Computed values

Pb3SnBr8 (R-3m) by r²SCAN+rVV10 -> computed Eg 2.39 eV
Ta2Se5 (Pmmn), -2% biaxial strain in the (001) plane by rev-vdW-DF2 -> computed Eg 0.58 eV
SnNiBa (Pnma, no. 62) by hybrid DFT (HSE06) -> computed Eg 0.00 eV
Sc5SiSeS3 (Cm, no. 8), under biaxial strain of -1.2% in the (010) plane by DFT (r2SCAN) -> computed Eg 0.00 eV